Lithium on the magnesium site in rock-salt MgSe (Δμ at the growth limit of lowest defect ΔHf) was studied in r²SCAN with HSE06 band edges (remark: further charges may be stable), where its defect formation energy of the 0 charge state for EF at the valence band edge equals 0.82 eV and its defect formation energy of the -1 charge state for EF at the valence band edge equals 1.11 eV.

Within r²SCAN with HSE06 band edges, a missing antimony atom in OsSbSe (#14) (Δμ at the growth limit of lowest defect ΔHf) is found to have a defect formation energy of the -1 charge state for EF at the valence band edge of 4.35 eV, a defect formation energy of the -2 charge state for EF at the valence band edge of 5.53 eV and a defect formation energy of the -3 charge state for EF at the valence band edge of 6.99 eV.

Interstitial hydrogen in AgZn₂InS₄ (#121) (Δμ at the growth limit of lowest defect ΔHf) was studied in r²SCAN with HSE06 band edges, where its defect formation energy of the +1 charge state for EF at the valence band edge equals 0.23 eV and its defect formation energy of the -1 charge state for EF at the valence band edge equals 3.97 eV.

Within r²SCAN with HSE06 band edges, an oxygen self-interstitial in pucherite (BiVO₄) (Δμ at the growth limit of lowest defect ΔHf) is found to have a defect formation energy of the +2 charge state for EF at the valence band edge of 0.08 eV, a defect formation energy of the +1 charge state for EF at the valence band edge of 1.20 eV, a defect formation energy of the 0 charge state for EF at the valence band edge of 2.49 eV and a defect formation energy of the -2 charge state for EF at the valence band edge of 6.09 eV.

Within r²SCAN with HSE06 band edges, nitrogen on the selenium site in Mg₆Se₅S (#12) (at (0, 0.33, 0), Wyckoff 4g, synthesis conditions most conducive to this defect) is found to have a defect formation energy of the +2 charge state for EF at the valence band edge of 1.48 eV and a defect formation energy of the -1 charge state for EF at the valence band edge of 2.56 eV.

Within r²SCAN+rVV10 with HSE06 band edges, fluorine on the tellurium site in pyrite-type MgTe₂ (#205) (Δμ at the growth limit of lowest defect ΔHf) is found to have a defect formation energy of the -1 charge state for EF at the valence band edge of 2.70 eV.

Indium on the cadmium site in Cd₄Te₃Se (#160) (3a (0, 0, 0.74), allowed μi giving the lowest defect ΔHf) was studied in r²SCAN+rVV10 with HSE06 band edges, where its defect formation energy of the +1 charge state for EF at the valence band edge equals -0.79 eV and its defect formation energy of the 0 charge state for EF at the valence band edge equals 0.39 eV.

Within r²SCAN with HSE06 band edges, a nitrogen self-interstitial in Ga₃AlN₄ (#215) (Δμ at the growth limit of lowest defect ΔHf) (remark: further charges may be stable) is found to have a defect formation energy of the +3 charge state for EF at the valence band edge of 3.26 eV, a defect formation energy of the +2 charge state for EF at the valence band edge of 3.21 eV, a defect formation energy of the +1 charge state for EF at the valence band edge of 3.72 eV, a defect formation energy of the 0 charge state for EF at the valence band edge of 6.08 eV and a defect formation energy of the -1 charge state for EF at the valence band edge of 8.77 eV.